Simulation summary

compound, space group, theory, result
CrNi6Sb, No. 123, r2SCAN meta-GGA, μ_0M 0.36 T; DOS spin polarization at E_F 35 %
CoNi2Ga3, P4/mmm, r2SCAN meta-GGA, μ_0M 0.17 T; DOS spin polarization at E_F -2 %
Fe9LaY2, No. 166, r2SCAN meta-GGA, μ_0M 1.17 T; DOS spin polarization at E_F -66 %
Br4Cs2Pu, No. 139, r2SCAN+U, μ_0M 0.22 T
Cu11Mn13O32, No. 12, r2SCAN+U, μ_0M 0.77 T; DOS spin polarization at E_F 100 %
Ba6Gd2O18W3, No. 166, r2SCAN meta-GGA, μ_0M 0.37 T
CoPtRh4, No. 123, r2SCAN meta-GGA, μ_0M 0.54 T; DOS spin polarization at E_F 8 %
GeLa2Zn3, No. 25, r2SCAN meta-GGA, μ_0M 0.078 T; DOS spin polarization at E_F -3 %